- Y2Ir4CuP3 [P-4m2]: r2SCAN electron occupation of the 4d subshell per yttrium atom 2.2, mean energy of the filled yttrium 4d states measured from the Fermi level -3.41 eV, electron occupation of the 5d subshell per iridium atom 8.0, mean energy of the filled iridium 5d states measured from the Fermi level -3.84 eV, electron occupation of the 3d subshell per copper atom 9.6, mean energy of the filled copper 3d states measured from the Fermi level -3.54 eV
- monoclinic barium manganese sulfide (Ba2Mn2S5) [C2/m]: r2SCAN avg. spin mag. moment per Mn (own + induced) 3.89 μB
- CoSn(10-10) on top of AlGaAs2(001) [zincblende (100)]: r2SCAN+rVV10 with HSE06 band edges (remark: this method failed a lab check: a barrier's change between two metals on one substrate) n-type Schottky barrier height 1.18 eV, p-type Schottky barrier height 0.57 eV
- trigonal barium calcium nickel fluoride (BaCaNiF6) [P-31c]: r2SCAN+U computed bandgap energy 5.51 eV
- Ba2AgP [R-3m]: HLE16 me* 0.51 m0
- interface between a-Al0.5Sc0.5O0.91N0.39 and 4H-SiC: dielectric-dependent PBE0 (remark: a learned potential made the glass) computed Eg of the dielectric 4.887 eV
- Ba3Bi2MnO9 [P-3m1]: r2SCAN+U electron occupation of the 3d subshell per manganese atom 4.9, mean energy of the filled manganese 3d states measured from the Fermi level -3.90 eV, electron occupation of the 2p subshell per oxygen atom 5.1, mean energy of the filled oxygen 2p states measured from the Fermi level -2.85 eV
- Zr4Si3Sb5 [P-4m2]: r2SCAN average Bader charge of Zr 1.45 e, average Bader charge of Si -0.63 e, average Bader charge of Sb -0.78 e
- orthorhombic Ca3GeF2 [Cmcm]: PBEsol bulk elastic modulus 45 GPa
- Sc4Co2RuSn [R-3m]: r2SCAN enthalpy of formation -0.49 eV atom⁻¹
- tetragonal Ti5GeSi2 [I4/mcm]: r2SCAN bulk elastic modulus 138 GPa
- orthorhombic CaMn2AsN [Cmcm]: r2SCAN bulk elastic modulus 74 GPa
- Cs3Tl2NpBr9 [P-3m1]: r2SCAN+rVV10 total magnetic moment per atom 0.00 μB per atom
- tetragonal Ba3In2O5Cl2 [I4/mmm]: r2SCAN distance to the convex hull 0.0 meV atom⁻¹, E_coh per atom 4.83 eV atom⁻¹, ρ 5.79 g/cc
- ThIr2Si2 [P4/nmm]: r2SCAN electron occupation of the 3p subshell per silicon atom 2.7, mean energy of the filled silicon 3p states measured from the Fermi level -4.16 eV
- MgMnP [P4/nmm], (100) surface, 7.4 Å film: r2SCAN (remark: doubtful) spin polarization near the Fermi level 7.81 %